Simulation summary

compound	space group	theory	unit cell volume [Å³]	number of atoms in the cell
HfSnS4	Imma	PET-OMAD-S (machine-learned potential)	544.0	24